DFT results

Within r2SCAN shifted to the HSE06 gap, HfO(SO4) (Pnma) is found to have a long-wavelength refractive index of 1.64, an optical dielectric constant of 2.70, a n(589 nm) of 1.66, a long-wavelength birefringence of 0.062, a birefringence at 589 nm of 0.068 and an Abbe coefficient of 50.
Within r²SCAN, YMnSi (Pnma) is found to have a shear modulus of elasticity of 58 GPa and a Young's modulus E of 142 GPa.
η-Zn3Zr3O was studied in r²SCAN, where its bulk modulus (K) equals 135 GPa.
Within r2SCAN+rVV10, triclinic C6H9Br2IN2 (P-1, No. 2) is found to have an energy above the convex hull of 185 meV atom⁻¹, an atomization energy per atom of 4.26 eV atom⁻¹, a D_calc of 2.59 g/cm³ and an E_form (SOC) of -0.191 eV atom⁻¹.
cubic AgMg2 (Fd-3m, No. 227) was studied in r²SCAN, where its dNN(Mg–Ag) equals 2.73 Å.
rhombohedral AlCdSbSe (R3m, No. 160) was studied in r²SCAN, where its average volume per atom equals 29.0 Å³ per atom.
B19 PtV (Pmma, No. 51) (at T = 300 K) was studied in r²SCAN (remark: metallic, and in good metals electrons carry most of the heat; the lattice part leaves out scattering by electrons, so may be too high), where its electronic thermal conductivity LσT at 300 K (Wiedemann–Franz) equals 27 W m-1 K-1, its lattice thermal conductivity (κl) along [100] equals 12 W m-1 K-1, its κL along b equals 28 W m-1 K-1 and its c-axis phonon thermal conductivity kph equals 10 W m-1 K-1.
La2Ga3 (Cmcm) was studied in r²SCAN, where its partial DOS of La 5d states at EF per eV and La atom equals 0.71, its partial DOS of La 4f states at EF per eV and La atom equals 0.049, its partial DOS of Ga 4s states at EF per eV and Ga atom equals 0.013 and its partial DOS of Ga 4p states at EF per eV and Ga atom equals 0.23.
Within r²SCAN, rhombohedral Al3AuSc2 (R-3m, No. 166) is found to have an electric field gradient Vzz at Sc of -0.53 ×10²¹ V/m², an EFG asymmetry (Sc) of 0.00, a Sc NQCC (absolute value) of 2.80 MHz, a highest NQR transition frequency for Sc of 0.599 MHz, an electric field gradient Vzz at Al of 0.84 ×10²¹ V/m² and an EFG asymmetry (Al) of 0.10.
trigonal NpAgTlCl6 (P-31c, No. 163) was studied in r2SCAN+rVV10, where its energy above the convex hull equals 27 meV atom⁻¹, its atomization energy per atom equals 3.68 eV atom⁻¹, its D_calc equals 4.54 g/cm³ and its E_form (SOC) equals -1.617 eV atom⁻¹.
Within HSE06, SrCu3O4 (Pm-3n) (temperature: 300) (remark: without scattering by spins) is found to have a phonon thermal conductivity in the direction of highest conductivity at 300 K from HSE06 Boltzmann transport calculations of 11.90 W m-1 K-1, an average isotopically pure lattice thermal conductivity at 300 K (BTE, HSE06) of 12.03 W m-1 K-1, a κL along a at 300 K (HSE06, BTE) of 11.90 W m-1 K-1, a bb component of the lattice thermal conductivity tensor at 300 K (BTE with HSE06 force constants) of 11.90 W m-1 K-1 and a BTE-predicted c-direction phonon thermal conductivity κph at 300 K in HSE06 of 11.90 W m-1 K-1.
tetragonal Al4PdCo3 (P4/mmm, No. 123) was studied in r²SCAN, where its volume-normalised absorption cross-section of a small spherical particle in water over 400–700 nm equals 20 μm²/μm³ and its volume-normalised absorption cross-section of a small spherical particle in water over 700–1350 nm equals 8.3 μm²/μm³.
Within r²SCAN, monoclinic NbAlO4 is found to have a calculated minimum direct band gap of 3.78 eV.
rhombohedral NiPt (R-3m, No. 166) (in the unit cell of CuNi) was studied in r²SCAN, where its wavenumber of the lowest-lying optical phonon at the Brillouin zone centre (negative if imaginary) equals 175.8 cm^-1.
RuIn3 (P42/mnm) was studied in r²SCAN, where its (s11 + s12) at T = 0 K equals 6.69 1/TPa, its S13 at 0 K equals -3.78 1/TPa and its S33 at 0 K equals 12.6 1/TPa.
Within r²SCAN, tetragonal Zn2YCa2 (P4/mbm, No. 127) is found to have a volume-normalised absorption cross-section of a small spherical particle in water over 400–700 nm of 26 μm²/μm³ and a volume-normalised absorption cross-section of a small spherical particle in water over 700–1350 nm of 5.5 μm²/μm³.